First-principles data

orthorhombic Pt₂Rh₃Fe₃ (#47) was studied in DFT-r2SCAN, where its worst-axis ρ_0λ equals 12.6 ×10⁻¹⁶ Ω m² and its spin polarization P of the electric current equals -8 %.